First-principles data

La2ZnAs4 in P-4m2, No. 115 by r2SCAN => unit-cell volume (Z = 1) 167.8 Å³
Rh4Zn3Sb in I4/mmm, No. 139 by r2SCAN => cell volume V 225.8 Å³, number of atoms in the cell 16, volume per atom 14.12 Å³
SnSi5 in P3m1, No. 156 by PBEsol => volume of the unit cell (6 atoms) 133.1 Å³
FePtPdNi in Pmmm, No. 47 by EAM (force field) => volume of the conventional unit cell 51.48 Å³, number of atoms in the cell 4